PBEsol run on ordered Hf0.25Zr0.5Ti0.25N (space group P2/m) finished: conventional cell volume (8 atoms) = 88.85 Å³
HSE06 run on ST12 germanium finished: conventional cell volume = 249.1 Å³, number of atoms in the cell = 12, volume per atom = 20.76 Å³
LAK run on Au2In (space group I4/mmm) finished: conventional cell volume = 129.0 Å³, number of formula units Z = 2, volume per atom = 21.50 Å³
r²SCAN run on Y3InN4 (space group Pmmm) finished: conventional cell volume = 113.7 Å³, number of atoms in the cell = 8
PBEsol run on Ta2NbB6 (space group P6/mmm) finished: conventional cell volume (9 atoms) = 81.45 Å³
r2SCAN+U+rVV10 run on V2WO7 (space group P2_1/c) finished: conventional cell volume = 430.0 Å³, number of atoms in the cell = 40
PBE run on Ge4Si3C (space group P3m1) finished: conventional cell volume = 157.4 Å³, number of atoms in the cell = 8
PBEsol run on Sr2ZrRuO6 (space group P4/mmm) finished: conventional cell volume = 129.2 Å³, number of formula units Z = 1, volume per atom = 12.93 Å³
PBEsol run on BaMg2Ga6 (space group Immm) finished: conventional cell volume = 387.3 Å³, number of formula units Z = 2, volume per atom = 21.52 Å³
SevenNet-0 (machine-learned potential) run on CoNiSi2 (space group Pmc21) finished: conventional cell volume = 95.63 Å³, number of formula units Z = 2
r²SCAN run on Cs2AgAuO2 (space group Imm2) finished: conventional cell volume = 649.7 Å³, number of atoms in the cell = 24
r2SCAN+rVV10 run on ordered Na0.5Li0.5RaF3 (space group Fm-3m) finished: conventional cell volume (40 atoms) = 564.8 Å³
r²SCAN run on CsAgCuF5 (space group C2/c) finished: conventional cell volume (Z = 4) = 525.8 Å³
PBEsol run on BaSr2In4O9 (space group R32) finished: conventional cell volume (hexagonal axes, Z = 3) = 711.0 Å³
r²SCAN run on NpPu3S4 (space group Pm-3m) finished: conventional cell volume = 182.3 Å³, number of formula units Z = 1
r2SCAN+rVV10 run on Cs3As2Br9 (cesium arsenic bromide) (space group P-3m1) finished: conventional cell volume = 472.4 Å³, number of formula units Z = 1, volume per atom = 33.74 Å³